Computed values

Crystal & Symmetry & Functional & Unit cell volume (6 atoms) [Å³] \\
\hline
BaLaCu2As2 & P-3m1 & PET-OMat-S (machine-learned potential) & 141.3 \\